Calculated properties

When TaTi2Si3 (No. 47) is calculated with PBEsol, the volume of the unit cell (Z = 1) is 86.73 Å³ and the volume per atom is 14.46 Å³. We ran HSE06 on CaAuCd3 (I4mm) and found that its unit cell volume is 246.3 Å³ and its number of formula units Z is 2. When Zn2NiSc3 (No. 164) is calculated with PET-MAD-S 1.6 (machine-learned potential), the unit cell volume is 104.6 Å³, the number of atoms in the cell is 6 and the volume per atom is 17.43 Å³. When Os2TiGe (No. 225) is calculated with HSE06, the volume of the conventional unit cell is 223.0 Å³ and the number of atoms in the cell is 16. When ScAsSe (Pnma) is calculated with PET-OMAD-S (machine-learned potential), the cell volume V is 228.5 Å³ and the number of atoms in the cell is 12. We ran PET-OMat-S (machine-learned potential) on δ-AuSn (No. 194) and found that its conventional cell volume (4 atoms) is 95.45 Å³. We ran PBEsol on hcp metallic silver and found that its unit cell volume (2 atoms) is 33.29 Å³. We ran r2SCAN on AlRh2Ta (No. 139) and found that its cell volume is 118.1 Å³ and its number of atoms in the cell is 8.